Computed values

We ran GFN1-xTB (tight binding) on Pb6 S1 Se5 (C2/m) ((100) in-plane biaxial strain of -1%) and found that its atomic volume is 25 Å3/atom.